First-principles data

crystal  space group  system  lab value  method  result
MgCu4Sn-type PrMgNi$_4$  -  -  -  DFT (r2SCAN)  vibrational entropy (50 K) 15.0 J/(mol K); vibrational entropy (100 K) 58.8 J/(mol K); vibrational entropy (200 K) 138.0 J/(mol K); vibrational entropy (298 K) 192.6 J/(mol K); vibrational entropy (600 K) 294.0 J/(mol K); vibrational entropy (1000 K) 369.6 J/(mol K)
tetragonal TiTa$_2$Al$_2$  No. 127  -  -  DFT (r2SCAN)  energy above hull 110 meV/atom; cohesive energy 5.80 eV/atom; states at Fermi level 0.55 per eV per atom; unenhanced Sommerfeld coefficient 6.50 mJ/(mol K²); density 9.19 g/cm³; formation energy with spin-orbit coupling -0.249 eV/atom
LiMoRuGa  F-43m  -  -  DFT (r2SCAN)  vibrational entropy (50 K) 5.2 J/(mol K); vibrational entropy (100 K) 25.6 J/(mol K); vibrational entropy (200 K) 68.0 J/(mol K); vibrational entropy (298 K) 100.8 J/(mol K); vibrational entropy (600 K) 165.2 J/(mol K); vibrational entropy (1000 K) 215.2 J/(mol K)
tetragonal BaPbCoGe$_2$  No. 107  in the BaPbRhGe$_2$ lattice  -  PBEsol+DMFT  electronic heat capacity coefficient γ 11.280 mJ/(mol K²)
tetragonal Ca$_3$Ag$_2$Al  No. 123  -  -  DFT (r2SCAN)  energy above hull 54 meV/atom; cohesive energy 2.85 eV/atom; states at Fermi level 0.61 per eV per atom; unenhanced Sommerfeld coefficient 8.58 mJ/(mol K²); density 3.98 g/cm³
TlBi3F10  Fm-3m  -  -  DFT (r2SCAN)  vibrational entropy (50 K) 66 J/(mol K); vibrational entropy (100 K) 174 J/(mol K); vibrational entropy (200 K) 350 J/(mol K); vibrational entropy (298 K) 473 J/(mol K); vibrational entropy (600 K) 707 J/(mol K); vibrational entropy (1000 K) 883 J/(mol K)
hexagonal ScAuSi  No. 186  -  -  DFT (r2SCAN)  energy above hull 0.0 meV/atom; cohesive energy 4.84 eV/atom; states at Fermi level 0.15 per eV per atom; unenhanced Sommerfeld coefficient 1.02 mJ/(mol K²); density 8.40 g/cm³; formation energy with spin-orbit coupling -0.834 eV/atom
tetragonal RhNi$_4$  No. 139  -  -  PBEsol+DMFT  electronic heat capacity coefficient γ 56.15 mJ/(mol K²)
hexagonal Ba$_2$Au$_2$BiSb  No. 187  -  -  r²SCAN+rVV10  energy above hull 5 meV/atom; cohesive energy 3.89 eV/atom; states at Fermi level 0.04 per eV per atom; unenhanced Sommerfeld coefficient 0.54 mJ/(mol K²); density 8.79 g/cm³; formation energy with spin-orbit coupling -0.974 eV/atom
Ca3Al2(SeO3)6  R-3c  -  -  DFT (r2SCAN)  isochoric heat capacity (50 K) 81 J/(mol K); isochoric heat capacity (100 K) 226 J/(mol K); isochoric heat capacity (200 K) 423 J/(mol K); isochoric heat capacity (298 K) 534 J/(mol K); isochoric heat capacity (600 K) 661 J/(mol K); isochoric heat capacity (1000 K) 699 J/(mol K)
BeCuInSe3  Cm  -  -  DFT (PBEsol)  lowest optical phonon at the zone centre (negative if imaginary) 55.52 cm⁻¹; mean linear thermal expansion coefficient at 300 K 7.362 10⁻⁶/K; mean Grüneisen parameter at 300 K 0.843; heat capacity at constant pressure at 300 K 136.98 J/(mol K); entropy at 298.15 K 204.00 J/(mol K)
Rh5GeB2  Immm  -  -  DFT (r2SCAN)  energy above hull 85 meV/atom; cohesive energy 5.76 eV/atom; states at Fermi level 0.50 per eV per atom; unenhanced Sommerfeld coefficient 9.52 mJ/(mol K²); density 10.22 g/cm³
BaSr2Pd2  P4/mbm  -  -  DFT (r2SCAN)  energy above hull 61 meV/atom; cohesive energy 3.23 eV/atom; states at Fermi level 0.25 per eV per atom; unenhanced Sommerfeld coefficient 2.90 mJ/(mol K²); density 5.57 g/cm³
NdAsO4  P21/c  -  -  first-order quasi-harmonic phonons in HSE06 (with r²SCAN's k-mesh correction)  Reuss bulk modulus at 300 K by HSE06 105.8 GPa; mean linear thermal expansion from 300 to 1000 K by HSE06 8.5 10⁻⁶/K; mean linear thermal expansion at 300 K by HSE06 7.4 10⁻⁶/K; mean Grüneisen parameter at 300 K by HSE06 1.05; heat capacity at constant pressure at 300 K by HSE06 111.6 J/(mol K); thermal pressure coefficient at 300 K by HSE06 2.40 MPa/K
tetragonal VW$_7$  No. 123  -  -  PBEsol+DMFT  electronic heat capacity coefficient γ 8.112 mJ/(mol K²)
monoclinic Ga$_2$Si$_2$O$_7$  No. 15  -  -  r²SCAN, harmonic, at constant volume  harmonic heat capacity at 298 K by r2SCAN 178 J/(mol K)
orthorhombic ordered In$_{0.25}$Ga$_{0.25}$Al$_{0.5}$N  No. 38  -  -  DFT (r2SCAN)  lowest optical phonon at the zone centre (negative if imaginary) 117.8 cm⁻¹; mean linear thermal expansion coefficient at 300 K 3.503 10⁻⁶/K; mean Grüneisen parameter at 300 K 0.830; heat capacity at constant pressure at 300 K 33.76 J/(mol K); entropy at 298.15 K 28.58 J/(mol K)
tetragonal CaCuO$_2$  No. 123  +1.5% [110] uniaxial strain  -  PBEsol+DMFT  electronic heat capacity coefficient γ 3.940 mJ/(mol K²)
tetragonal HfPd$_9$Sb$_2$  No. 123  -  -  DFT (r2SCAN)  energy above hull 46 meV/atom; cohesive energy 4.56 eV/atom; states at Fermi level 0.53 per eV per atom; unenhanced Sommerfeld coefficient 14.9 mJ/(mol K²); density 11.86 g/cm³; formation energy with spin-orbit coupling -0.529 eV/atom
trigonal Mg$_3$Si$_2$O$_5$(OH)$_4$  No. 157  -  Mg3Si2O5(OH)4 (phase not stated): standard entropy 54.96 cal/(mol K) (298 K)  r²SCAN+rVV10  vibrational entropy (50 K) 7 J/(mol K); vibrational entropy (100 K) 34 J/(mol K); vibrational entropy (200 K) 122 J/(mol K); vibrational entropy (298 K) 214 J/(mol K); vibrational entropy (600 K) 439 J/(mol K); vibrational entropy (1000 K) 635 J/(mol K)
rhombohedral Ni$_2$CuSn$_4$  No. 166  -  -  PBEsol+DMFT  electronic heat capacity coefficient γ 6.300 mJ/(mol K²)
hexagonal Sc$_2$MnCo$_3$  No. 194  -  -  DFT (r2SCAN)  energy above hull 29 meV/atom; cohesive energy 4.50 eV/atom; states at Fermi level 0.65 per eV per atom; unenhanced Sommerfeld coefficient 9.18 mJ/(mol K²); density 6.19 g/cm³
WNbSi2  P4mm  -  -  PBEsol+DMFT  electronic heat capacity coefficient γ 4.492 mJ/(mol K²)
Ni5AlSb  P4/mmm  -  -  DFT (r2SCAN)  energy above hull 49 meV/atom; cohesive energy 4.47 eV/atom; states at Fermi level 0.33 per eV per atom; unenhanced Sommerfeld coefficient 5.46 mJ/(mol K²); density 8.15 g/cm³; formation energy with spin-orbit coupling -0.264 eV/atom
cubic Ca$_4$As$_2$Se  No. 227  -  -  r²SCAN+rVV10  vibrational entropy (50 K) 30.1 J/(mol K); vibrational entropy (100 K) 88.9 J/(mol K); vibrational entropy (200 K) 184.8 J/(mol K); vibrational entropy (298 K) 249.2 J/(mol K); vibrational entropy (600 K) 368.2 J/(mol K); vibrational entropy (1000 K) 456.4 J/(mol K)
tetragonal NiAu$_2$Zn  No. 123  -  -  PET-OMAD-S (machine-learned potential)  lowest optical phonon at the zone centre (negative if imaginary) 76.46 cm⁻¹; mean linear thermal expansion coefficient at 300 K 13.49 10⁻⁶/K; mean Grüneisen parameter at 300 K 2.301; heat capacity at constant pressure at 300 K 99.20 J/(mol K); entropy at 298.15 K 161.76 J/(mol K)
tetragonal Ni$_5$GaP  No. 123  (100) plane strained biaxially by -1%  -  PBEsol+DMFT  electronic heat capacity coefficient γ 3.304 mJ/(mol K²)
cubic Mg$_6$SnO$_8$  No. 225  -  -  DFT (r2SCAN)  vibrational entropy (50 K) 4 J/(mol K); vibrational entropy (100 K) 32 J/(mol K); vibrational entropy (200 K) 130 J/(mol K); vibrational entropy (298 K) 230 J/(mol K); vibrational entropy (600 K) 453 J/(mol K); vibrational entropy (1000 K) 634 J/(mol K)
BaYCuTe3  Cmcm  -  -  r²SCAN+rVV10  vibrational entropy (50 K) 48.0 J/(mol K); vibrational entropy (100 K) 119.4 J/(mol K); vibrational entropy (200 K) 212.4 J/(mol K); vibrational entropy (298 K) 270.0 J/(mol K); vibrational entropy (600 K) 373.8 J/(mol K); vibrational entropy (1000 K) 450.0 J/(mol K)
hexagonal Sc$_3$ZnGa$_3$Ge$_2$  No. 189  -  -  DFT (r2SCAN)  energy above hull 58 meV/atom; cohesive energy 3.89 eV/atom; states at Fermi level 0.40 per eV per atom; unenhanced Sommerfeld coefficient 8.46 mJ/(mol K²); density 5.83 g/cm³
CoPt5Zn4  P4/mmm  -  -  PBEsol+DMFT  electronic heat capacity coefficient γ 59.11 mJ/(mol K²)
tetragonal Nb$_3$B$_2$  No. 127  +2% [110] uniaxial strain  -  PBEsol+DMFT  electronic heat capacity coefficient γ 3.155 mJ/(mol K²)